compound; space group; functional; result
Ni9HgTl2; I4mm; DFT-PBE; "unit cell volume 320.9 Å³; number of formula units Z 2; volume per atom 13.37 Å³"
BaSbTe2F; C2/m; PET-MAD-S 1.6+D3(BJ) (machine-learned potential); unit cell volume (Z = 4) 613.2 Å³
Ba4Mg2BiAsSb2; Pm; PET-MAD-S 1.6 (machine-learned potential); "unit cell volume 371.1 Å³; number of formula units Z 1; volume per atom 37.11 Å³"
LiPb3O6; R3; vdW-DF-cx; "unit cell volume (hexagonal axes) 417.6 Å³; number of atoms in the cell 30"
Si2CGe; P3m1; CHGNet 0.3.0 (machine-learned potential); "unit cell volume 174.8 Å³; number of formula units Z 3"
YCu2ScS4; P2/m; DFT-r2SCAN; "unit cell volume 155.8 Å³; number of formula units Z 1"
BaCa2Bi2; P-3m1; PET-OMAD-S (machine-learned potential); "unit cell volume 196.6 Å³; number of atoms in the cell 5"
Mg4ZnCdSe6; P1; MACE-MPA-0+D3(BJ) (machine-learned potential); "unit cell volume 311.5 Å³; number of atoms in the cell 12"
Nb2Fe3Ru; P6_3/mmc; DFT-r2SCAN; "unit cell volume 169.6 Å³; number of formula units Z 2; volume per atom 14.13 Å³"
W5Mo3; P2; AM05; "unit cell volume 124.6 Å³; number of formula units Z 1; volume per atom 15.58 Å³"
Mg3NiO4; Pm-3m; r²SCANh; "unit cell volume 73.04 Å³; number of atoms in the cell 8"
Ti2ZnSn; P4/mmm; r²SCAN+SOC; unit cell volume (4 atoms) 68.78 Å³
Ti3NbAl2; P4/mmm; DFT-PBEsol; "unit cell volume 97.52 Å³; number of atoms in the cell 6"
fcc Ca; Fm-3m; DFT-r2SCAN; "unit cell volume (4 atoms) 172.5 Å³; volume per atom 43.13 Å³"
TiV2S4Se2; P-3m1; vdW-DF; "unit cell volume 191.2 Å³; number of formula units Z 1; volume per atom 21.24 Å³"
ordered K1.5Na0.5O; P-4m2; DFT-PBEsol; "unit cell volume 118.1 Å³; number of atoms in the cell 6"